Simulation summary

## orthorhombic CH₃SnNO [Pnma, #62]
rVV10 results
ΔE_f: -0.15 eV per atom

## orthorhombic MgZn₂Te₂S [Imm2, #44]
r²SCAN+rVV10 results
ΔE_f: -0.85 eV per atom

## monoclinic SrSnO₂ [P2₁/c, #14]
DFT (r2SCAN) results
ΔE_f: -2.28 eV per atom

## tetragonal InGaAlBN₄ [I4̄, #82]
DFT-PBEsol results
ΔE_f: -0.60 eV per atom

## triclinic Zn₆S₂Te₃Se [P1, #1]
DFT-PBEsol results
ΔE_f: -0.56 eV per atom

## monoclinic SnZrSe₄ [C2/m, #12]
rev-vdW-DF2 results
ΔE_f: -0.79 eV per atom

## tetragonal lead dioxide (PbO₂) [I4₁/amd, #141]
DFT-PBEsol results
ΔE_f: -0.86 eV per atom
expt.: PbO2 (P42/mnm): formation enthalpy = -274 kJ/mol (298 K)

## monoclinic Tl₂AgVS₄ [C2/c, #15]
r²SCAN+rVV10 results
ΔE_f: -0.66 eV per atom

## monoclinic CsC₃ON₃ [P2₁/c, #14]
DFT (r2SCAN) results
ΔE_f: -0.03 eV per atom

## tetragonal MnIr₇ [I4/mmm, #139]
DFT (r2SCAN) results
ΔE_f: -0.14 eV per atom

## monoclinic La₂Ta₂C₃ [C2/m, #12]
DFT-PBEsol results
ΔE_f: -0.32 eV per atom

## Nb2Co3Cu [R-3m]
PET-OMat-S (machine-learned potential) results
ΔE_f: -0.07 eV per atom

## Tl2AgU2Se6 [C2/m]
r²SCAN+rVV10 results
ΔE_f: -0.98 eV per atom

## triclinic PbFeBrCl₄ [P1̄, #2]
r²SCAN+U+rVV10 results
ΔE_f: -1.06 eV per atom

## orthorhombic antimony selenide [Pnma, #62]
r²SCAN+D3 results
ΔE_f: -0.29 eV per atom
expt.: formation enthalpy = -127.6 kJ/mol, or -0.2645 eV/atom (orthorhombic, 298 K)

## CuScO3 [Pnma]
DFT (r2SCAN) results
ΔE_f: -2.19 eV per atom

## BaZnO2 [P3121]
DFT (r2SCAN) results
ΔE_f: -2.26 eV per atom

## tetragonal Hf₅Ru [P4/mmm, #123]
DFT (r2SCAN) results
ΔE_f: -0.23 eV per atom

## monoclinic Eu₂GeS₄ [P2₁/m, #11]
DFT (r2SCAN) results
ΔE_f: -1.59 eV per atom

## rhombohedral Mg₂RuIn₃ [R3̄m, #166]
r²SCAN+rVV10 results
ΔE_f: -0.04 eV per atom

## tetragonal NiInTeO₆ [P4₂nm, #102]
r²SCAN+U results
ΔE_f: -1.29 eV per atom

## rhombohedral Sn₅Te₆ [R3̄m, #166]
r²SCAN+rVV10 results
ΔE_f: -0.27 eV per atom

## rhombohedral Si₂O₃Cl₂ [R3̄, #148]
r²SCAN+rVV10 results
ΔE_f: -2.46 eV per atom

## tetragonal Ti₄PdAg₃ [P4/mmm, #123]
MS2 results
remark: doubtful: it includes the strain energy of another functional's geometry
ΔE_f: -0.08 eV per atom